## magnesium rhodium germanide (Mg2Rh2Ge) in #127
a learned potential, quasi-harmonic to first order, on a structure that the potential relaxed and DFT didn't results
αL (directional avg., 300 K, ML potential): 8.7 ppm/K
average linear CTE (300–1000 K, MLIP): 9.4 ppm/K
Grüneisen parameter γ at 300 K (MLIP): 1.25
thermal pressure coefficient at 300 K from a machine-learning potential: 2.94 MPa/K
αa(300 K) from a machine-learned interatomic potential: 6.7 ppm/K
αb (300 K, MLIP): 6.7 ppm/K

## MnO in P63/mmc
PET-OMat, quasi-harmonic to first order (on a structure that the potential relaxed and DFT didn't) results
αL (directional avg., 300 K, ML potential): 13.9 ppm/K
average linear CTE (300–1000 K, MLIP): 15.1 ppm/K
αa(300 K) from a machine-learned interatomic potential: 15.3 ppm/K
αb (300 K, MLIP): 15.3 ppm/K
MLIP-predicted c-axis CTE at 300 K: 10.9 ppm/K
lab value: MnO (Fm-3m): linear thermal expansion coefficient = 14.1 10⁻⁶/K (273 to 973 K), linear thermal expansion coefficient = 13.5 10⁻⁶/K (298 to 1273 K); MnO (NaCl type, Fm-3m): linear thermal expansion coefficient = 14.1 10⁻⁶/K (mean coefficient on heating, labelled alpha-1000)